Computed values

formula & symmetry & method & result \\
\hline
rubidium tin arsenide (Rb$_2$SnAs$_2$) & Ibam, orthorhombic & r2SCAN+rVV10 & cell volume 718.0 Å³; number of atoms in the cell 20; volume per atom 35.90 Å³ \\
Al5GaP3As3 & P31m & DFT-PBE & cell volume (12 atoms) 265.9 Å³ \\